DFT results

r2SCAN predicts that PbGaMg4 (P4/mmm) has a volume per atom of 24 Å³ per atom.

r²SCAN+rVV10 gives NaLiSn2Br6 (R3) a conduction-band density-of-states effective mass of 4.6 m₀, an electron effective density of states (Nc) at room temperature of 2.5e+20 cm^-3, a spacing of the two lowest CBs of 0.00 eV, a m_h of 1.1 m₀, a valence-band density-of-states effective mass of 1.1 m₀ and an effective density of states at the valence band edge at room temperature of 2.9e+19 cm^-3.